Compound & Symmetry & Case & Method & Result \\
\hline
cubic CaInMgSc & F-43m & lithium on the magnesium site (Li_Mg), 1 in 8 & r²SCAN+SOC & density of states within about 0.4 eV of the Fermi level 0.597 states/eV per atom \\
monoclinic Ca₃Hf₂N₆Ta & C2/m & tin on the hafnium site (Sn_Hf), 1 in 6 & r²SCAN+SOC & density of states within about 0.4 eV of the Fermi level 0.165 states/eV per atom \\
tetragonal C₆Ta₂TiW₃ & P4mm & - & r²SCAN+SOC & density of states within about 0.4 eV of the Fermi level 0.386 states/eV per atom \\
Re9C2N & P-62m & - & PBEsol & density of states within about 0.4 eV of the Fermi level 0.420 states/eV per atom; shear modulus (Hill average) 253.4 GPa; Young's modulus (Hill average) 632.6 GPa; highest zone-centre vibration of the computed cell 675.2 cm⁻¹; energy of mixing from Re3N and Re3C in the P-6m2 structure -8.237 meV/atom; Poisson's ratio (Hill average) 0.248 \\